Simulation summary

PBEsol run on MgHf4S8 (C2/m, #12), neutral vacancy on the S sublattice (site 1 of 3), simulation box of 26 atoms finished: D(E) averaged from about 0.4 eV below to about 0.4 eV above E_F = 0.388 states/eV per atom
r²SCAN-L run on Nb4MoS10 (R3m, #160), neutral vacancy on the S sublattice (site 1 of 10), simulation box of 45 atoms finished: D(E) averaged from about 0.4 eV below to about 0.4 eV above E_F = 0.554 states/eV per atom
LDA run on Mg6In2N (Fm-3m, #225), neutral vacancy on the In sublattice, simulation box of 72 atoms finished: D(E) averaged from about 0.4 eV below to about 0.4 eV above E_F = 0.364 states/eV per atom
r²SCAN+SOC run on Hg2NbF6 (P-31m, #162), neutral Nb antisite on the Hg site, simulation box of 27 atoms finished: D(E) averaged from about 0.4 eV below to about 0.4 eV above E_F = 0.220 states/eV per atom